Calculated properties

[r²SCAN+rVV10] trigonal LiW4Si9P15 (space group P-3m1): average volume per atom = 19 Å³/atom
[r²SCAN + SOC] rhombohedral K4BeP2 (space group R-3m), valence-band holes: Seebeck coefficient S at T = 900 K and doping concentration 1e+18 cm⁻³ = 825 μV/K, Seebeck coefficient S at T = 900 K and doping concentration 1e+19 cm⁻³ = 631 μV/K, Seebeck coefficient S at T = 900 K and doping concentration 1e+20 cm⁻³ = 433 μV/K, Seebeck coefficient S at T = 900 K and doping concentration 1e+21 cm⁻³ = 231 μV/K